We ran a learned potential, quasi-harmonic to first order, at constant pressure, without any electrons' part, on a structure that the potential relaxed and DFT didn't on AsTe (space group Fm-3m) and found that its heat capacity at constant pressure at 300 K by a learned potential is 51.6 J/(mol K).
When TiRh₂Cu (space group P4/mmm) is calculated with a learned potential, quasi-harmonic to first order, at constant pressure, without any electrons' part, on a structure that the potential relaxed and DFT didn't, the heat capacity at constant pressure at 300 K by a learned potential is 95.2 J/(mol K).
When Ca₆Al₇O₁₆ (space group I-43d) is calculated with a learned potential, quasi-harmonic to first order, at constant pressure, without any electrons' part, on a structure that the potential relaxed and DFT didn't, the heat capacity at constant pressure at 300 K by a learned potential is 522 J/(mol K).
We ran a learned potential, quasi-harmonic to first order, at constant pressure, on a structure that the potential relaxed and DFT didn't on LuBO₃ (space group C2/c) and found that its heat capacity at constant pressure at 300 K by a learned potential is 78.5 J/(mol K).
When CdAl₆SiSb₈ (space group P-42m) is calculated with a learned potential, quasi-harmonic to first order, at constant pressure, without any electrons' part, on a structure that the potential relaxed and DFT didn't, the heat capacity at constant pressure at 300 K by a learned potential is 366 J/(mol K).
When Sc2TiO5 (space group Cmc21) is calculated with a learned potential, quasi-harmonic to first order, at constant pressure, without any electrons' part, on a structure that the potential relaxed and DFT didn't, the heat capacity at constant pressure at 300 K by a learned potential is 147.2 J/(mol K).
When Pb₄Re₆O₁₉ (space group I23) is calculated with a learned potential, quasi-harmonic to first order, at constant pressure, without any electrons' part, on a structure that the potential relaxed and DFT didn't, the heat capacity at constant pressure at 300 K by a learned potential is 568 J/(mol K).